GaLiMgP2 (Fdd2)
functional: DFT (r2SCAN)
V/N: 19.0 A^3/atom